Ni2AuIn in P4/mmm, no. 123 by r²SCAN => unscreened plasma energy of free electrons 3.61 eV, least unscreened plasma energy over polarisations 3.24 eV, plasmonic quality −ε1/ε2 at 633 nm 0.25, sunlight absorbed by an opaque piece 38 %, daylight through a 10 nm film 28 %, width of hyperbolic range 0.00 eV